First-principles data

formula & space group & system & theory & remark & result \\
\hline
VF$_4$ & P2$_1$/c & - & r2SCAN+U+rVV10 & - & net spin moment 0.00 μB/atom \\
Sm3OSF5 & Pm & - & r2SCAN meta-GGA & 4f levels left out & ΔE$_{hull}$ 0.0 meV per atom; mass density 6.62 g cm⁻³ \\
hexagonal Y2O2S & P-3m1 & interstitial H & r2SCAN with HSE06 band edges & further charges may be stable & transition level (+1/−1) above E$_v$ 2.21 eV; transition level (+1/−1) below E$_c$ 1.93 eV \\
orthorhombic TiNiSi & Pnma & - & r2SCAN meta-GGA & - & solar absorptance α$_s$ (opaque) 44 %; visible light transmission (VLT) through a 10 nm film 21 %; spectral width of the indefinite-permittivity range 0.00 eV; interband ε$_2$ averaged over 800–2500 nm 41 \\
AuIrY$_2$C & P4/mmm & - & r2SCAN meta-GGA & - & volume per atom 19.2 Å3/atom \\
MnFeB2 & Imm2 & - & MACE-MPA-0 (machine-learned potential) & - & ΔH$_f$ -0.21 eV per atom \\
CuYBaTeSe$_2$ & Cmcm & - & r2SCAN + SOC & The undoped crystal's own electrons and holes change the coefficient by 10 μV/K or more up to 10¹⁸ per cm³ at 900 K, and the second set's often at heavier doping and lower temperature too. Those values hang on the gap, and on giving electrons and holes the same relaxation time. r2SCAN usually makes a gap too narrow. HSE06 gives these bands a gap of 1.32 eV & intrinsic Seebeck coefficient at 600 K with DOS scattering -59 μV K⁻¹; intrinsic Seebeck coefficient at 900 K with DOS scattering -140 μV K⁻¹ \\
Sn$_2$RhIrMg$_4$ & P$\bar{6}$m2 & substitutional Ni on the Rh site, on 1 of 4 sublattice sites & BLYP & - & density of states N(E) averaged over approximately E$_F$ ± 0.4 eV 0.332 states/eV per atom \\
Sc$_3$Y$_3$AsS$_5$ & Cm & - & PET-MAD-S 1.6 (machine-learned potential) & - & incompressibility 90 GPa \\
a-Ti$_{0.7}$Ca$_{0.3}$O$_{1.7}$/4H-SiC interface & - & - & r2SCAN with hybrid band edges & a learned potential made the glass; this method failed a lab check: barrier for electrons & conduction band offset (Ti$_{0.7}$Ca$_{0.3}$O$_{1.7}$ minus 4H-SiC) -0.303 eV \\
Zn$_3$HfCd$_2$ & P4/mmm & at the lattice parameters of Mg$_2$HfZn$_3$ & DFT (PBEsol) & - & lowest zone-center optical phonon frequency (negative if imaginary) 64.54 1/cm \\
Cu$_2$AgPS$_4$ & Pmn2$_1$ & - & r2SCAN meta-GGA & - & direction-averaged coefficient of linear thermal expansion (CLTE) at 300 K 12.8 ×10⁻⁶ K⁻¹; mean linear CTE at 300 K (full QHA) 13.7 ×10⁻⁶ K⁻¹; thermodynamic Gruneisen parameter (300 K) 1.44; (∂P/∂T)_V at 300 K 2.9 MPa/K; relative volume increase due to zero-point motion 0.68 % of volume; volume V at T = 300 K 18.73 Å3/atom \\